Simulation summary

## CuHg3AlO5 (P21/c, monoclinic)
r²SCAN+rVV10 results
ΔHf: -1.18 eV per atom

## Sr2MnO3 (Immm, orthorhombic)
LDA results
net spin moment: 0.57 Bohr magnetons per atom

## CsBa2Mn2F11 (I4/mmm)
r²SCAN+U results
average volume per atom: 17.3 Å³ per atom

## Cs3Ca2PbF9 (P-3m1, trigonal)
r²SCAN results
energy above hull (E_hull): 5 meV atom⁻¹
E_coh per atom: 4.52 eV per atom
density: 4.81 g/cm^3
ΔHf (incl. SOC): -3.367 eV per atom